Calculated properties

Calculations on Ca3NpN4 (I4/mmm) with r²SCAN yield a nearest neighbours (Np–N) of 1.97 Å and a nearest neighbours (Ca–N) of 2.43 Å.